{"formula": "Y5Ge3", "sg": "P63/mcm", "xc": "DFT (r2SCAN)", "work of adhesion on sapphire(0001) (r2SCAN) [J/m²]": 2.39}